Simulation summary

Formula  Space group  Case  Method  Remark  Result
Ge6SSeTe4  Pm, no. 6  neutral vacancy on the germanium sublattice (VGe) (next to 2 S, 2 Se and 2 Te), supercell size: 24 atoms, reference: pure elements  GGA-PBEsol  -  E_f 0.3 eV
Sc2NiAl4Ge2  I4/mmm, no. 139  -  r²SCAN  -  shear modulus G 66.0 GPa; E-modulus 164 GPa; Poisson's ratio 0.24; theoretical density 4.40 g/cc; modulus of hydrostatic compression 104 GPa; universal elastic anisotropy (AU) 0.07
Rh3Pb2S2  R-3m, no. 166  biaxially strained by +1.6% in the (0001) plane  PET-OMAD-S (machine-learned potential)  -  V/N 19 Å³ per atom
Zn4B6O13  I-43m, no. 217  substitutional silicon on the boron site (SiB), under the most favorable growth conditions for the defect  r2SCAN with HSE06 band edges  -  defect formation energy at mid-gap 0.11 eV
WP (tungsten phosphide)  I4_1md, no. 109  (001) facet  r²SCAN  -  surface formation energy 2.1 J/m^2
Cs3TiF7  P4/mbm, no. 127  -  r²SCAN  -  shear modulus G 10.7 GPa; E-modulus 28.3 GPa; Poisson's ratio 0.32; theoretical density 4.31 g/cc; modulus of hydrostatic compression 25.2 GPa; universal elastic anisotropy (AU) 2.1
LaPdGa4  Cmcm  -  r²SCAN  -  average Bader volume per La atom 21.8 Å^3; average Bader volume per Pd atom 20.2 Å^3; average Bader volume per Ga atom 18.5 Å^3
BaMnTeO6  P312, no. 149  -  r2SCAN+SOC  -  MCA constant 0.045 MJ/m³; magnetocrystalline energy 0.037 meV per magnetic atom
Ba2TeSe2  I4/mmm, no. 139  substitutional chlorine on the selenium site (ClSe), under the most favorable growth conditions for the defect  r2SCAN+rVV10 with HSE06 band edges  -  defect formation energy at the valence band maximum (q = +1) 0.01 eV; defect formation energy at the valence band maximum (q = 0) 1.17 eV; defect formation energy at the valence band maximum (q = -1) 2.37 eV
LaCoSn2Bi  P4/mmm, no. 123  -  r2SCAN+rVV10  -  electronic density of states at the Fermi level N(EF) 0.58 per eV per atom
NiAuZn2  I4/mmm, no. 139  -  r²SCAN  -  λ_dip (reflectance) 520 nm; reflectivity at the dip 47 %
InTe (indium monotelluride)  R3m, no. 160  holes  HSE06+SOC  -  max. power factor/τ (T = 300 K) 3.2 ×10¹⁰ W/(m K² s); max. power factor/τ (T = 600 K) 8.5 ×10¹⁰ W/(m K² s); max. power factor/τ (T = 900 K) 15 ×10¹⁰ W/(m K² s)
Na3HfF8  Cmcm, no. 63  -  r²SCAN  -  minimum F–F interatomic distance 1.99 Å; minimum hafnium–fluorine bond distance d_min 1.99 Å; minimum sodium–fluorine bond distance d_min 2.20 Å
C18H12F4  P-1, no. 2  -  r2SCAN+D3(BJ)  doubtful  directionally averaged hole effective mass (harmonic mean) 0.585 m₀
CH10AlFN2O6P2  Cmcm, no. 63  vacancy on the carbon sublattice (VC)  HSE06  -  E(+2/0) - E_VBM 1.59 eV; E_CBM - E(+2/0) 5.75 eV; E(0/-2) - E_VBM 5.97 eV; E_CBM - E(0/-2) 1.37 eV
SnGeS3  P21/c  (010) surface, ending in S over Sn  r2SCAN+rVV10  -  surface formation energy 0.3 J/m^2